Computed values

Q: What does DFT-r2SCAN give for PbSnO3 (space group R-3, no. 148)?
A: The volume of the unit cell (hexagonal axes, 30 atoms) is 515.4 Å³.

Task: estimate the Hartree-Fock result for AgLiCdSiS4 (space group I-4).
Answer: unit cell volume (Z = 2) 376.8 Å³